Simulation summary

compound  space group  case  functional  result
Tl(0001) bonded to C(001) (diamond type)  -  -  r²SCAN+rVV10  vertical distance across the interface 2.10 Å
K2PbNb2O7  I4/mmm  -  r²SCAN  energy above the hull (EAH) 30 meV/atom; cohesive energy (E_coh) 5.60 eV/atom; ρ 5.56 g cm⁻³; formation enthalpy with spin-orbit coupling -2.464 eV/atom
InLaO6Te  No. 149  holes  r²SCAN+SOC  Seebeck coefficient S at T = 600 K and doping concentration 1e+18 cm⁻³ 843 μV K⁻¹; Seebeck coefficient S at T = 600 K and doping concentration 1e+19 cm⁻³ 644 μV K⁻¹; Seebeck coefficient S at T = 600 K and doping concentration 1e+20 cm⁻³ 446 μV K⁻¹; Seebeck coefficient S at T = 600 K and doping concentration 1e+21 cm⁻³ 249 μV K⁻¹
GaO3Sc  No. 194  CB electrons  HSE06+SOC  (S²σ/τ)_max at T = 300 K 2.5 ×10¹⁰ W/(m K² s); (S²σ/τ)_max at T = 900 K 14 ×10¹⁰ W/(m K² s)